First-principles data

1. ZrAuSn2 (space group P4/mmm): DFT (r2SCAN) abs. cross section per particle volume (small sphere in water, 400–700 nm) 14 μm²/μm³, abs. cross section per particle volume (small sphere in water, 700–1350 nm) 4.6 μm²/μm³
2. CaLa₅Au₆ (space group Immm): DFT (r2SCAN) abs. cross section per particle volume (small sphere in water, 400–700 nm) 36 μm²/μm³, abs. cross section per particle volume (small sphere in water, 700–1350 nm) 6.9 μm²/μm³